DFT results

Within r2SCAN+rVV10, K3LiU2Te6 (C2/m, No. 12) is found to have an average QTAIM atomic volume of K of 22.4 Å3, an average QTAIM atomic volume of Li of 4.6 Å3, an average QTAIM atomic volume of U of 22.9 Å3 and an average QTAIM atomic volume of Te of 50.6 Å3.
Rb3KW2S8 (P-3m1, No. 164) was studied in r2SCAN+rVV10, where its average QTAIM atomic volume of Rb equals 30.8 Å3, its average QTAIM atomic volume of K equals 19.1 Å3, its average QTAIM atomic volume of W equals 15.2 Å3 and its average QTAIM atomic volume of S equals 37.6 Å3.
Within r²SCAN, Mg2TaNbN4 (P2/m, No. 10) is found to have an average QTAIM atomic volume of Mg of 4.6 Å3, an average QTAIM atomic volume of Ta of 10.2 Å3, an average QTAIM atomic volume of Nb of 10.5 Å3 and an average QTAIM atomic volume of N of 13.3 Å3.
Within r²SCAN, PtSnSi (R-3m, No. 166) is found to have an average QTAIM atomic volume of Pt of 24.9 Å3, an average QTAIM atomic volume of Sn of 23.7 Å3 and an average QTAIM atomic volume of Si of 10.8 Å3.
Within r²SCAN, Heusler Au2HfIn is found to have an average QTAIM atomic volume of Au of 22.8 Å3, an average QTAIM atomic volume of Hf of 13.9 Å3 and an average QTAIM atomic volume of In of 16.9 Å3.
ScTi6Sn4 (R-3m, No. 166) was studied in r²SCAN, where its average QTAIM atomic volume of Sc equals 13.1 Å3, its average QTAIM atomic volume of Ti equals 13.7 Å3 and its average QTAIM atomic volume of Sn equals 30.4 Å3.
Within r2SCAN+rVV10, Tm(NO3)3 (P21/c) is found to have an average QTAIM atomic volume of Tm of 11.7 Å3, an average QTAIM atomic volume of N of 5.6 Å3 and an average QTAIM atomic volume of O of 13.8 Å3.
CuMnO2 (C2/m, No. 12) was studied in r2SCAN+U, where its average QTAIM atomic volume of Cu equals 14.9 Å3, its average QTAIM atomic volume of Mn equals 8.1 Å3 and its average QTAIM atomic volume of O equals 11.7 Å3.